DFT results

- Cs3Cu2AuP2 [C2/m], temperature: 300: Boltzmann equation in PET-MAD, on a structure that the potential relaxed and DFT didn't relative weight of the Wigner coherence term in κ_lat at room temperature (BTE with an ML interatomic potential) 26.00 %, relative weight of the four-phonon channel in the scattering of phonons that carry heat, from MLIP-based Boltzmann transport at room temperature 31.0 %, Λ_50 at room temperature (phonon BTE, MLIP) 4.3 nm, lattice thermal conductivity κ_a at room temperature (Boltzmann transport, ML potential) 0.53 W/(m·K), lattice contribution to the thermal conductivity along b at room temperature (Boltzmann transport, ML interatomic potential) 0.49 W/(m·K), κ_L along c at room temperature (MLIP-BTE) 0.55 W/(m·K)
- Be7SiN6 [P-4m2], temperature: 300: Boltzmann equation in PET-MAD, on a structure that the potential relaxed and DFT didn't relative weight of the Wigner coherence term in κ_lat at room temperature (BTE with an ML interatomic potential) 2.37 %, relative weight of the four-phonon channel in the scattering of phonons that carry heat, from MLIP-based Boltzmann transport at room temperature 5.4 %, Λ_50 at room temperature (phonon BTE, MLIP) 18.4 nm, lattice thermal conductivity κ_a at room temperature (Boltzmann transport, ML potential) 36.91 W/(m·K), lattice contribution to the thermal conductivity along b at room temperature (Boltzmann transport, ML interatomic potential) 36.91 W/(m·K), κ_L along c at room temperature (MLIP-BTE) 11.44 W/(m·K)